Computed values

Calculations on monoclinic ScAgSi$_2$O$_6$ (space group C2/c) (temp. 300 K) with r²SCAN yield a phononic part of the thermal conductivity of 3.1 W/m·K, an isotopically pure lattice thermal conductivity of 3.2 W/m·K, a polycrystalline lattice thermal conductivity (100 nm grain size) of 2.8 W/m·K, a lattice contribution to the thermal diffusivity of 1.3 mm²/s, a constant-volume heat capacity of 2.42 MJ/(m³ K) and a heat-capacity-weighted anharmonic phonon linewidth as a percentage of frequency of 2.2.

Calculations on tetragonal lanthanum manganese cobalt carbide LaMnCoC$_2$ (space group I$\bar{4}$m2) with r²SCAN yield a maximum integrated spin magnetization within an atomic sphere of 1.81 Bohr magnetons.

With r²SCAN, we obtain for trigonal Pb$_3$Mg$_3$Se$_5$Te (space group P3m1) a hole effective mass (harmonic mean over directions) of 0.949 m_0.

With r²SCAN, we obtain for hexagonal Ca-Y-Rh-Sn compound CaYRh$_4$Sn$_2$ (space group P$\bar{6}$m2) a C$_{11}$ of 183 GPa, a C$_{12}$ of 86.5 GPa, a C$_{13}$ of 49.8 GPa, a C$_{33}$ of 97.7 GPa and a C$_{44}$ of 33.5 GPa.

With HSE, we obtain for a Mg$_\text{Cu}$ center in orthorhombic silver copper sulfide AgCuS (space group Pnma) (remark: further charges may be stable) a (1+/1-) transition level above the valence band of 1.05 eV and a (1+/1-) transition level below the conduction band of 0.17 eV.

With r2SCAN with spin–orbit coupling, we obtain for rhombohedral yttrium silver sulfide YAg$_3$S$_3$ (space group R$\bar{3}$) a Seebeck coefficient α at 900 K without doping of -281 μV/K.

Calculations on monoclinic promethium protactinium selenide PmPaSe$_4$ (space group C2/m) with r2SCAN+rVV10 yield a ⟨V$_{Bader}$⟩(Pm) of 19.5 Å^3, a ⟨V$_{Bader}$⟩(Pa) of 20.1 Å^3 and a ⟨V$_{Bader}$⟩(Se) of 36.8 Å^3.

With LDA, we obtain for rhombohedral Ca$_4$N$_2$HI (space group R$\bar{3}$m) an enthalpy of formation of -1.27 eV atom⁻¹.